Simulation summary

Within r²SCAN, rhombohedral La2CF (#166) is found to have an electrons per atom (filled shells, La 5d) of 1.9, a band centre from the Fermi level (filled shells, La 5d) of -2.35 eV, an electrons per atom (filled shells, La 4f) of 0.2, a band centre from the Fermi level (filled shells, La 4f) of -2.26 eV, an electrons per atom (filled shells, C 2p) of 3.1 and a band centre from the Fermi level (filled shells, C 2p) of -1.70 eV.
PaVI6 (P-31m) was studied in r2SCAN+U+rVV10, where its electrons per atom (filled shells, Pa 6d) equals 2.5, its electrons per atom (filled shells, Pa 5f) equals 1.9, its band centre from the valence band top (filled shells, Pa 5f) equals -1.00 eV, its electrons per atom (filled shells, V 3d) equals 3.7, its band centre from the valence band top (filled shells, V 3d) equals -1.87 eV and its electrons per atom (filled shells, I 5p) equals 5.2.
Within r2SCAN+rVV10, monoclinic C18H19BrO2 (#4) is found to have an electrons per atom (filled shells, Br 4p) of 5.1 and a band centre from the valence band top (filled shells, Br 4p) of -2.44 eV.
triclinic FeBaH2P3O11 (#1) was studied in r2SCAN+U, where its electrons per atom (filled shells, P 3p) equals 1.1, its band centre from the valence band top (filled shells, P 3p) equals -5.29 eV, its electrons per atom (filled shells, O 2p) equals 5.1 and its band centre from the valence band top (filled shells, O 2p) equals -2.91 eV.
Within r²SCAN, tetragonal RhNi2Sb (#123) is found to have an electrons per atom (filled shells, Sb 5p) of 3.3 and a band centre from the Fermi level (filled shells, Sb 5p) of -5.37 eV.
orthorhombic Sn5Pd3La2 (#72) was studied in r²SCAN, where its electrons per atom (filled shells, La 5d) equals 2.2, its band centre from the Fermi level (filled shells, La 5d) equals -2.43 eV, its electrons per atom (filled shells, La 4f) equals 0.2, its band centre from the Fermi level (filled shells, La 4f) equals -1.65 eV, its electrons per atom (filled shells, Pd 4d) equals 9.3 and its band centre from the Fermi level (filled shells, Pd 4d) equals -3.66 eV.
Within r2SCAN+rVV10, triclinic C28H20Cl2F10P2Pt (#2) is found to have an electrons per atom (filled shells, Pt 5d) of 8.8, a band centre from the valence band top (filled shells, Pt 5d) of -2.12 eV, an electrons per atom (filled shells, C 2p) of 2.7, a band centre from the valence band top (filled shells, C 2p) of -4.97 eV, an electrons per atom (filled shells, P 3p) of 2.6 and a band centre from the valence band top (filled shells, P 3p) of -4.73 eV.
Within r2SCAN+rVV10, monoclinic Au3Cs6BrCl2 (#12) is found to have an electrons per atom (filled shells, Cl 3p) of 5.8 and a band centre from the valence band top (filled shells, Cl 3p) of -1.81 eV.